First-principles data

* palladium cadmium hydride Pd3CdH2 (Cmmm): r2SCAN net moment per formula unit 0.00 μB
* indium gallium arsenide InGa3As4 (I-42m): r²SCAN+rVV10 magnetic moment 0.00 μB/formula unit
* L12 CrPd3 (Pm-3m): r2SCAN (remark: not the ground state) total magnetic moment 3.14 μB/formula unit
* Mn-Pt-Li compound MnPt4Li3 (Pmmm): LDA (remark: another spin order may be lower) total magnetic moment 4.10 μB per formula unit
* GdPt (Pnma): PBE (remark: in its own antiferromagnetic order) net magnetisation per formula unit 0.00 Bohr magnetons
* cesium chromium oxide Cs3CrO4 (Pnma): r²SCAN+U (remark: the magnetic order is undecided) magnetic moment per formula unit 1.00 μB
* potassium cerium titanium sulfide K2Ce2TiS6 (C2/m): r²SCAN+rVV10 magnetic moment 2.00 μB/formula unit
* sodium gold fluoride NaAu4F5 (I4/m): r²SCAN+rVV10 magnetic moment 0.00 μB/formula unit
* manganese iron silver oxide Mn3Fe4AgO12 (C2/m): r2SCAN (remark: another spin order may be lower) net magnetisation per formula unit 3.48 Bohr magnetons
* La2CCl2 (P-3m1): r²SCAN+D4 magnetic moment 0.00 μB/formula unit
* zirconium gallium nitride Zr2GaN (P6_3/mmc): r2SCAN net moment 0.00 μB/formula unit
* strontium tin oxide Sr4Sn3O10 (I4/mmm): r2SCAN magnetic moment 0.00 μB/formula unit